[DFT (r2SCAN)] GdAl3C3 (space group P63/mmc): Re(ε) at 633 nm = 11, dielectric loss factor ε″ at 633 nm wavelength = 5.7
[DFT (r2SCAN)] AuGaSn2 (space group R3m): Re(ε) at 633 nm = -22, dielectric loss factor ε″ at 633 nm wavelength = 20
[DFT (r2SCAN)] PrCuPb (space group P63/mmc): dielectric loss factor ε″ at 633 nm wavelength = 14
[DFT (r2SCAN)] Hf3Pd2Si4 (space group C2/m): Re(ε) at 633 nm = 2.5, dielectric loss factor ε″ at 633 nm wavelength = 21
[DFT (r2SCAN)] Ca2Ag2In (space group C2/c): Re(ε) at 633 nm = -12, dielectric loss factor ε″ at 633 nm wavelength = 12
[DFT (r2SCAN)] La2Pd4AgZn3 (space group P-4m2): Re(ε) at 633 nm = -7.6, dielectric loss factor ε″ at 633 nm wavelength = 12
[DFT (r2SCAN)] Sc3Ni4Zn4 (space group Immm): Re(ε) at 633 nm = -8.9, dielectric loss factor ε″ at 633 nm wavelength = 21
[DFT (r2SCAN)] Ni2CuAl (space group I4/mmm): Re(ε) at 633 nm = -8.1, dielectric loss factor ε″ at 633 nm wavelength = 15